compound  symmetry  functional  remark  result
Y4Zr4BiSb3  Amm2  DFT (r2SCAN)  -  cell volume V (24 atoms) 616.5 Å³
SSc2Te2  Cm  MACE-MPA-0+D3(BJ) (machine-learned potential)  -  cell volume V 498.4 Å³; number of atoms in the cell 20; volume per atom 24.92 Å³
BaBiHfNaO6  F-43m  MACE-MPA-0 (machine-learned potential)  -  cell volume V 590.1 Å³; number of atoms in the cell 40; volume per atom 14.75 Å³
AuCuPt2  P4mm  r2SCAN-L  -  cell volume V (Z = 1) 61.09 Å³
Ag2GeHgSe2Te2  P1  PET-OMAD-S (machine-learned potential)  -  cell volume V 446.7 Å³; number of formula units Z 2
BaLi2Sb2Sr  P-3m1  DFT (PBEsol)  -  cell volume V (6 atoms) 172.6 Å³
CHf2N  I41/amd  DFT (r2SCAN)  -  cell volume V 192.8 Å³; number of atoms in the cell 16; volume per atom 12.05 Å³
MgO12P3TiV  R3c  r2SCAN+U  -  cell volume V (hexagonal axes, Z = 6) 1299 Å³
AuI5K6  C2/m  r2SCAN+rVV10  -  cell volume V 1003 Å³; number of atoms in the cell 24; volume per atom 41.81 Å³
AlZnZr2  Pmmm  MACE-MPA-0 (machine-learned potential)  -  cell volume V (Z = 1) 75.67 Å³
AlAuCuZn  F-43m  DFT (LDA)  -  cell volume V (Z = 4) 220.9 Å³
D022 Ni3V  -  DFT (r2SCAN)  -  cell volume V (Z = 2) 87.04 Å³
Co3CuNbTa  R3m  PET-OMat-S (machine-learned potential)  -  cell volume V (hexagonal axes) 233.0 Å³; number of atoms in the cell 18
RuRh2Pt  P4mm  DFT (PBEsol)  -  cell volume V 55.54 Å³; number of formula units Z 1
In2AlGaO6  R3  DFT (PBEsol)  -  cell volume V (hexagonal axes) 326.7 Å³; number of atoms in the cell 30
AlLiNbP3  Ama2  PET-MAD-S 1.6 (machine-learned potential)  doubtful: it relaxed to a cell whose proportions differ from the given one's by over 8%  cell volume V 480.1 Å³; number of atoms in the cell 24
C4H8CdO6  P21/c  r2SCAN+rVV10  -  cell volume V 666.5 Å³; number of atoms in the cell 76; volume per atom 8.770 Å³
NiB12  R-3m  DFT (r2SCAN)  -  cell volume V (hexagonal axes, 39 atoms) 278.5 Å³
Al2GaTe3  C2/m  r2SCAN+D4  -  cell volume V 757.9 Å³; number of formula units Z 4
C10H12As2O4  P-1  r2SCAN+D3(BJ)  -  cell volume V (Z = 1) 300.1 Å³
andalusite-type Al2GeO5  -  DFT (r2SCAN)  -  cell volume V 361.6 Å³; number of atoms in the cell 32
Se6Ti2Zr  P-3m1  rVV10  -  cell volume V 212.3 Å³; number of atoms in the cell 9; volume per atom 23.59 Å³
KGeI3  Pnma  r2SCAN+rVV10  -  cell volume V (20 atoms) 732.8 Å³
BC5Si4Ti10  P2/m  DFT (PBEsol)  -  cell volume V 245.2 Å³; number of formula units Z 1
GaHfNi  P-62m  DFT (r2SCAN)  -  cell volume V (9 atoms) 136.4 Å³
Mn6SSe4Te  Cm  PET-OMat-S (machine-learned potential)  -  cell volume V 631.0 Å³; number of atoms in the cell 24
PtPdBr8  Imm2  DFT (PBE)  -  cell volume V 571.2 Å³; number of atoms in the cell 20; volume per atom 28.56 Å³
O6PtSb2Sr  R3  PET-OMat-S (machine-learned potential)  doubtful: it relaxed to a cell whose proportions differ from the given one's by over 8%  cell volume V (hexagonal axes) 525.9 Å³; number of atoms in the cell 30; volume per atom 17.53 Å³
As2B4GaN3  Cm  r2SCAN+D3(BJ)  -  cell volume V (Z = 2) 270.3 Å³
MgRhZr  P4/nmm  DFT (LDA)  -  cell volume V 104.3 Å³; number of formula units Z 2
In4Rh2Zr5  Pbam  DFT (r2SCAN)  -  cell volume V 452.3 Å³; number of formula units Z 2; volume per atom 20.56 Å³
InNbTi2  P4/mmm  r2SCAN+D3(BJ)-ATM  -  cell volume V (4 atoms) 72.34 Å³